Simulation summary

Within DFT (r2SCAN), Ca<sub>4</sub>LaB<sub>3</sub>O<sub>10</sub> (space group Cm, no. 8) is found to have a minimum first-shell distance around Ca of 2.300 angstrom and a maximum distance from Ca to its first-shell neighbors of 2.747 angstrom.